DFT results

Calculations on CrMoO4 [I41md] with r2SCAN with spin–orbit coupling yield an orbital moments (spins along c, Cr) of -0.030 μB, an orbital moments (spins along c, Mo) of -0.043 μB, an orbital moments (spins along a, Cr) of -0.028 μB and an orbital moments (spins along a, Mo) of -0.041 μB.
With MACE-MPA-0 (machine-learned potential), we obtain for Zr5MoCu2 [I4/mmm] an elastic constant C44 of 29.26 GPa, a Poisson's ratio (Hill average) of 0.368, a longitudinal speed of sound in a polycrystal of 4.325 km/s, a transverse speed of sound in a polycrystal of 1.974 km/s and an elastic Debye temperature of 247.7 K.
With r2SCAN with spin–orbit coupling, we obtain for positive charge carriers (holes) in tetragonal double perovskite WCaSr₂O₆ a Seebeck coefficient at 300 K (doping 1e+18 per cm³) of 809 μV/K, a Seebeck coefficient at 300 K (doping 1e+19 per cm³) of 611 μV/K, a Seebeck coefficient at 300 K (doping 1e+20 per cm³) of 413 μV/K and a Seebeck coefficient at 300 K (doping 1e+21 per cm³) of 214 μV/K.
Calculations on barium gallium telluride (BaGa₂Te₄) [Cccm] (300 K) with r2SCAN+rVV10 yield a lattice thermal conductivity (a) of 2.7 W/(m K), a lattice thermal conductivity (b) of 1.5 W/(m K) and a lattice thermal conductivity (c) of 1.2 W/(m K).
Calculations on InLiNa₂Br₂Cl₄ [P1] ([100] axis strained uniaxially by +0.8%) with DFT (PBEsol) yield a lowest optical phonon at the zone centre (negative if imaginary) of 50.95 cm⁻¹, a mean electronic relative permittivity of 2.896 and a long-wavelength refractive index (mean over directions) of 1.702.
Calculations on C₂₄H₃₀N₆O₆S₄ [P-1] with r2SCAN+rVV10 shifted to the HSE06 gap yield an onset of direct absorption at 1 per μm of 3.59 eV, a theoretical onset above band gap of 0.02 eV, an onset of direct absorption at 10 per μm of 3.59 eV, a direct absorption at 589 nm of 0.00 per μm and an efficiency of an ideal solar cell 0.5 μm thick by direct absorption of 0.8 %.
With r2SCAN with HSE06 band edges, we obtain for Nd vacancy in LiTlNd2Mo4O16 [C2/c] (remark: further charges may be stable; 4f levels left out) a transition level above valence band (-2/-3) of 1.66 eV and a transition level below conduction band (-2/-3) of 2.15 eV.
With DFT (PBEsol), we obtain for Cs₂GeSeTe [P2₁/m] a mean distance from the Cs site to its first shell of neighbours of 3.619 Å.